DFT results

Ba3CuIn (space group No. 12) was studied in DFT (r2SCAN), where its electrons per atom (filled shells, Ba 5p) equals 6.0, its band centre from the Fermi level (filled shells, Ba 5p) equals -14.42 eV, its electrons per atom (filled shells, Cu 3d) equals 9.9, its band centre from the Fermi level (filled shells, Cu 3d) equals -3.01 eV, its electrons per atom (filled shells, In 5s) equals 1.7 and its band centre from the Fermi level (filled shells, In 5s) equals -4.93 eV.